[DFT (r2SCAN)] Ga2SSe2 (I41md): electron effective mass = 0.24 electron masses
[r²SCAN+D3(BJ)-ATM] Cs4BeP2 (R-3m, rhombohedral): electron effective mass = 0.39 electron masses
[DFT (LDA)] CsKYInCl6 (R3, rhombohedral): electron effective mass = 1.00 electron masses
[r²SCAN+rVV10] Rb2Y2ZrS6 (C2/m): electron effective mass = 0.80 electron masses
[DFT (r2SCAN)] Ag2HgZrSTe3 (Cm, monoclinic): electron effective mass = 0.37 electron masses
[DFT (PBEsol)] ordered GaSi0.5Ge0.5O3 (P31m, trigonal), at 12 GPa: electron effective mass = 0.37 electron masses
[r²SCAN+U] BaUTaO6 (P-31c, trigonal): electron effective mass = 11.00 electron masses
[r²SCAN+rVV10] CsLi2OsCl8 (P-1, triclinic): electron effective mass = 37.00 electron masses
[r²SCAN+U] Cr(BF4)2 (C2/c): electron effective mass = 7.40 electron masses
[r²SCAN+U] LaCrF6 (R-3m): electron effective mass = 9.00 electron masses
[r²SCAN+SOC] AgGa4AlSe8 (P-42m, tetragonal): electron effective mass = 0.17 electron masses
[DFT (r2SCAN)] TiRuTe (F-43m): electron effective mass = 0.70 electron masses
[DFT (r2SCAN)] Cu2ZnZrSe4 (I-42m): electron effective mass = 0.63 electron masses
[PBEsol+U] SrP2O6 (C2/m): electron effective mass = 0.48 electron masses
[hybrid DFT (HSE06)] CdPbBr6 (R-3, rhombohedral): electron effective mass = 0.39 electron masses
[r²SCAN+rVV10] Na2HgSnSe4 (I-4, tetragonal): electron effective mass = 0.25 electron masses